{"formula": "MnZnTe2", "sg": "R3m, no. 160", "xc": "MACE-MPA-0 (machine-learned potential)", "remark": "not the ground state", "conventional cell volume (hexagonal axes) [Å³]": 376.8, "number of formula units Z": 3}
{"formula": "Cd2Hg4Te3SSe2", "sg": "P1, no. 1", "xc": "PET-OMAD-S (machine-learned potential)", "cell volume [Å³]": 368.9, "number of formula units Z": 1}
{"formula": "USbAsO6", "sg": "Cm, no. 8", "xc": "SevenNet-l3i5+D3(BJ) (machine-learned potential)", "conventional cell volume (Z = 2) [Å³]": 253.4}
{"formula": "LiTaRhTl", "sg": "F-43m, no. 216", "xc": "PET-OMat-S+D3(BJ) (machine-learned potential)", "unit-cell volume (16 atoms) [Å³]": 251.7}
{"formula": "YPd2Al4", "sg": "Pnma", "xc": "r2SCAN", "unit cell volume (Z = 4) [Å³]": 484.7}
{"formula": "KFeHf2O6", "sg": "Amm2, no. 38", "xc": "CHGNet 0.3.0 (machine-learned potential)", "remark": "not the ground state", "unit cell volume (Z = 2) [Å³]": 281.9}
{"formula": "bismuthyl chloride", "sg": "Pnma, no. 62", "xc": "PBE+D3(BJ)", "unit cell volume (Z = 4) [Å³]": 232.2}
{"formula": "ordered Sn0.5Ge0.5SSe", "sg": "Pm, no. 6", "xc": "r²SCAN+D3(BJ)", "conventional cell volume [Å³]": 137.8, "number of atoms in the cell": 6}
{"formula": "MgCo4O5", "sg": "I-4m2, no. 119", "xc": "PBEsol", "volume of the unit cell (Z = 2) [Å³]": 218.2}
{"formula": "HfBr2Cl", "sg": "Amm2, no. 38", "xc": "rev-vdW-DF2", "cell volume V (16 atoms) [Å³]": 455.2}
{"formula": "Pd2Zn5", "sg": "P4/mbm, no. 127", "xc": "MACE-MPA-0 (machine-learned potential)", "volume of the unit cell (14 atoms) [Å³]": 216.6}
{"formula": "In2Ti3TeO12", "sg": "P2, no. 3", "xc": "r2SCAN", "unit cell volume [Å³]": 205.9, "number of formula units Z": 1}
{"formula": "Hf2Nb2CN", "sg": "P3m1", "xc": "PBEsol", "volume of the conventional unit cell (6 atoms) [Å³]": 86.84}
{"formula": "TiNiSi3", "sg": "Cmmm, no. 65", "xc": "PET-OMat-S (machine-learned potential)", "cell volume V [Å³]": 286.5, "number of formula units Z": 4}
{"formula": "TiPtSi", "sg": "F222, no. 22", "xc": "PBE", "cell volume V (24 atoms) [Å³]": 367.4, "volume per atom [Å³]": 15.31}
{"formula": "Zr3CuAl3Si2", "sg": "P-62m, no. 189", "xc": "PET-MAD-S 1.6 (machine-learned potential)", "cell volume V (9 atoms) [Å³]": 149.2}
{"formula": "HfZrTiS6", "sg": "Cm", "xc": "r²SCAN+D3(BJ)", "cell volume [Å³]": 384.5, "number of atoms in the cell": 18}
{"formula": "orthorhombic barium titanium oxide", "xc": "PET-OMAD-S (machine-learned potential)", "cell volume V (10 atoms) [Å³]": 127.8}
{"formula": "Ba2PtAu", "sg": "R3m, no. 160", "xc": "r2SCAN", "unit cell volume (hexagonal axes, Z = 3) [Å³]": 485.3, "volume per atom [Å³]": 40.44}
{"formula": "NbWS2Te2", "sg": "P3m1, no. 156", "xc": "PBE+D3(BJ)", "volume of the conventional unit cell (6 atoms) [Å³]": 127.0, "volume per atom [Å³]": 21.17}
{"formula": "FePdSn2Pb2", "sg": "C2, no. 5", "xc": "SevenNet-0 (machine-learned potential)", "cell volume (12 atoms) [Å³]": 266.1}
{"formula": "Mg2ZnO3", "sg": "Immm, no. 71", "xc": "r2SCAN", "volume of the conventional unit cell (Z = 2) [Å³]": 112.9}
{"formula": "MgZn2Cl6", "sg": "C2/m", "xc": "PET-MAD-S 1.6+D3(BJ) (machine-learned potential)", "unit cell volume (18 atoms) [Å³]": 385.0, "volume per atom [Å³]": 21.39}
{"formula": "Ta3Mo", "sg": "P4/nmm", "xc": "MACE-MPA-0 (machine-learned potential)", "volume of the conventional unit cell (Z = 2) [Å³]": 140.4}
{"formula": "V8Ir", "sg": "I4/mmm, no. 139", "xc": "PET-OMat-S (machine-learned potential)", "volume of the conventional unit cell [Å³]": 242.4, "number of formula units Z": 2, "volume per atom [Å³]": 13.47}
{"formula": "Pd4Se", "sg": "P-42_1c, no. 114", "xc": "PBE", "unit cell volume (10 atoms) [Å³]": 161.7}
{"formula": "ScAlTiO5", "sg": "Pnma, no. 62", "xc": "r2SCAN", "conventional cell volume (Z = 4) [Å³]": 365.1}
{"formula": "MnZnF4", "sg": "P-1", "xc": "PET-OMat-S (machine-learned potential)", "remark": "not the ground state", "cell volume [Å³]": 306.4, "number of atoms in the cell": 24}
{"formula": "ScZrIn", "sg": "I4mm, no. 107", "xc": "HSE06", "unit cell volume (Z = 2) [Å³]": 137.8, "volume per atom [Å³]": 22.96}
{"formula": "TiSiCSn", "sg": "R3m, no. 160", "xc": "rev-vdW-DF2", "volume of the conventional unit cell (hexagonal axes, 12 atoms) [Å³]": 195.9, "volume per atom [Å³]": 16.32}
{"formula": "Ag2HgGeSe3S", "sg": "Pmn2_1, no. 31", "xc": "r²SCAN+rVV10", "cell volume V [Å³]": 403.5, "number of formula units Z": 2, "volume per atom [Å³]": 25.22}
{"formula": "NaMoGa2F6", "sg": "Fm-3m, no. 225", "xc": "r²SCAN+rVV10", "volume of the unit cell [Å³]": 594.8, "number of formula units Z": 4}